Crystal  Space group  Theory  Mean distance from Te to its 6 nearest neighbours [Å]  Mean distance from S to its 6 nearest neighbours [Å]
monoclinic SnPb2MgTe2S2  P2/m, monoclinic  r2SCAN  3.053  3.049